Formula & Symmetry & Method & Magnetic moment [μB/formula unit] \\
\hline
Ti14W4B4C17 & P-3m1 & r²SCAN & 0.00 \\